MgFe4(PO4)4 [P-1] | r2SCAN+U | shear modulus G 21.3 GPa | E-modulus 55.3 GPa | Poisson's ratio 0.30 | theoretical density 3.08 g/cm^3 | bulk modulus −V(∂P/∂V) 33.9 GPa | universal elastic anisotropy (A_U) 2.7
cesium zirconium phosphide Cs2ZrP2 [Ibam] | r2SCAN+rVV10 | zz component of the Cs electric-field-gradient tensor in its principal axis system -6.26 ×10²¹ V/m² | EFG asymmetry parameter η at the Cs site 0.78 | magnitude of the Cs quadrupole coupling constant 0.519 MHz | highest nuclear quadrupole resonance frequency of cesium 0.104 MHz | zz component of the Zr electric-field-gradient tensor in its principal axis system -11.8 ×10²¹ V/m² | EFG asymmetry parameter η at the Zr site 0.08
Sc-Zr-Cu-Al compound ScZr2Cu3Al3 [Amm2] | r2SCAN meta-GGA | C11 169 GPa | C12 99.8 GPa | C13 98.2 GPa | C22 200 GPa | C23 65.1 GPa | C33 210 GPa
Hf-Ti-Cu compound HfTiCu [P4/nmm] | MACE-MPA-0 (machine-learned potential) | lowest optical phonon frequency at Γ (imaginary shown as negative) 76.59 cm-1
copper platinum oxide CuPt3O4 [Pmna] | r2SCAN+rVV10 | theoretical density 12.12 g/cm^3 | E_compound − E_competing phases 45 meV per atom | cohesion energy 4.76 eV/atom
amorphous In85Sn15 oxide | r2SCAN+rVV10 (remark: a learned potential made the glass) | high-frequency dielectric constant 4.52 | static dielectric constant ε_0 17.2
Ba-Sr-Ag-Bi compound BaSrAg2Bi2 [P-3m1] | HSE06 hybrid DFT | calculated fundamental gap including spin–orbit effects 0.00 eV
indium tin telluride InSnTe [R-3m] | r2SCAN+rVV10 | average vibrational frequency of the indium atoms 108 cm-1 | average vibrational frequency of the tin atoms 129 cm-1 | average vibrational frequency of the tellurium atoms 95 cm-1